DFT results

| Compound | Symmetry | System | Method | Remark | Result | expt. |
|---|---|---|---|---|---|---|
| GaNbO4 | P2/c | - | r2SCAN | - | u_rms(O) along a at 298 K 0.071 Å; rms displacement u_rms of O along [010] at T = 298 K 0.073 Å; u_rms,∥c(O, 298 K) 0.070 Å | - |
| Ca2NiPtO6 | P21/c | at 300 K | r²SCAN+U | - | cubic anharmonic force as a percentage of the harmonic force at classical thermal displacements 19; four-phonon scattering as a percentage of all scattering of heat-carrying phonons 8; wave-like tunneling share of κ_L in percent 11 | - |
| BaSrTeS | R3m | - | r²SCAN+rVV10 | - | in-plane (ab) electron effective mass 0.40 m_0; m_e*[001] 0.43 m_0 | - |
| Te (tellurium) | P212121, #19 | (010) surface, film thickness 12.7 Å | HISS+SOC | - | calculated bandgap energy 0.70 eV | bulk Te (P3121): band gap = 0.33 eV (298 K) |
| MgSeO3 (magnesium selenite) | Pnma, #62 | Mg_i, in the growth limit that most favours this defect | r²SCAN with HSE06 band edges | further charges may be stable | defect formation energy E^f for a mid-gap Fermi level 6.20 eV | - |
| WRhPt2 | Pmmn, #59 | - | r2SCAN | - | B_0 307 GPa | - |
| Pb4CdSTe4 | R-3m, #166 | (0001) in-plane biaxial strain of +1.6%, no out-of-plane cell relaxation | HSE06 | - | lowest optical phonon frequency at Γ (imaginary shown as negative) -28.42 cm⁻¹ | - |
| YAsO3 | R3m | at 600 K | r2SCAN | - | phonon frequency at 50% of cumulative κ_lat (grain size 100 nm) 62 cm⁻¹; phonon frequency at 90% of cumulative κ_lat (grain size 100 nm) 143 cm⁻¹ | - |